tetragonal Ag2MgSiS4 [I-4] / r2SCAN / cell volume: 346.1 Å³ / number of formula units Z: 2
tetragonal Ba3In2O5Cl2 [I4/mmm] / r2SCAN+rVV10 / cell volume (Z = 2): 447.4 Å³
Ag3AuO4 [P-1] / PBEsol (remark: doubtful: it relaxed to a cell whose proportions differ from the given one's by over 8%) / cell volume: 117.4 Å³ / number of atoms in the cell: 8
hexagonal Li2PdPt [P-6m2] / r2SCAN / cell volume (4 atoms): 54.56 Å³
orthorhombic YAuNi [Imma] / HSE06 / cell volume: 217.2 Å³ / number of formula units Z: 4
cubic PdSb2 [Pa-3] / SevenNet-0 (machine-learned potential) / cell volume (12 atoms): 284.1 Å³ / volume per atom: 23.68 Å³
monoclinic PbBiVO5 [C2/m] / r2SCAN / cell volume: 487.7 Å³ / number of formula units Z: 4
orthorhombic Fe5Si [Cmmm] / r2SCAN / cell volume: 138.6 Å³ / number of atoms in the cell: 12 / volume per atom: 11.55 Å³
trigonal In2Al4N5As [P3m1] / MACE-MPA-0 (machine-learned potential) / cell volume (Z = 1): 167.0 Å³
orthorhombic SO2Cl2 [Fdd2] / SevenNet-l3i5+D3(BJ) (machine-learned potential) / cell volume: 852.8 Å³ / number of formula units Z: 8
tetragonal Ac4Ag4O4SeS3 [I4mm] / HSE06 / cell volume (Z = 2): 651.4 Å³
orthorhombic Pb4Hf2TiSnO12 [Imm2] / PBE / cell volume: 567.0 Å³ / number of atoms in the cell: 40
RbTl2PuCl8 [P2/m] / r2SCAN+rVV10 / cell volume: 369.5 Å³ / number of formula units Z: 1
tetragonal Pd2NiSi6 [I4/mmm] / PBE / cell volume: 276.4 Å³ / number of formula units Z: 2
tetragonal Na2La2Sb2O [I4/mmm] / r2SCAN / cell volume (14 atoms): 419.4 Å³ / volume per atom: 29.96 Å³
HfZrGe2O8 [C222] / PBEsol / cell volume: 302.3 Å³ / number of formula units Z: 2
half-Heusler TaCoSn [F-43m] / r2SCAN / cell volume (12 atoms): 207.4 Å³ / volume per atom: 17.28 Å³
rhombohedral FeI3 [R-3] / rVV10 (remark: doubtful) / cell volume (hexagonal axes): 763.0 Å³ / number of atoms in the cell: 24
tetragonal NaMnAs [P4/nmm] / LDA / cell volume (Z = 2): 109.2 Å³ / volume per atom: 18.20 Å³
trigonal Ba3Fe2HfO8 [P-3m1] / r2SCAN+U / cell volume: 222.9 Å³ / number of formula units Z: 1
orthorhombic RhTaO4 [Cmmm] / r2SCAN / cell volume (12 atoms): 133.8 Å³
hexagonal GdPt5 [P6/mmm] / PBE / cell volume: 111.3 Å³ / number of formula units Z: 1
inverse spinel CoGa2O4 [Imma] / HSE06 / cell volume (Z = 4): 286.7 Å³
hexagonal Na3P [P63/mmc] / MACE-MPA-0+D3(BJ) (machine-learned potential) / cell volume: 177.4 Å³ / number of formula units Z: 2 / volume per atom: 22.18 Å³
rhombohedral Ga3BSb4 [R3m] / SevenNet-l3i5 (machine-learned potential) / cell volume (hexagonal axes, Z = 3): 626.6 Å³
orthorhombic Na2CoO3 [Cmc21] / r2SCAN+rVV10 / cell volume (Z = 4): 330.5 Å³ / volume per atom: 13.77 Å³
tetragonal Nb2Ru4CdSn [I41/amd] / r2SCAN+rVV10 / cell volume: 502.7 Å³ / number of formula units Z: 4
Ru2Cu [Fm-3m] / PBEsol / cell volume (12 atoms): 173.6 Å³
tetragonal Hf2TiOs2Pt2 [I4/mmm] / r2SCAN / cell volume (Z = 2): 231.0 Å³
hexagonal Mo3ReS8 [P-6m2] / PBE+D3(BJ) / cell volume: 205.6 Å³ / number of atoms in the cell: 12
monoclinic Sc4In3YN8 [Pm] / r2SCAN / cell volume: 197.3 Å³ / number of formula units Z: 1
TaRh2 [Cmcm] / PBEsol / cell volume: 177.2 Å³ / number of atoms in the cell: 12